Calculated properties

tetragonal HfAu4 (I4/m), element: Au by PBEsol, harmonic => 1D u_rms (Au, 298 K, PBEsol) 0.079 Å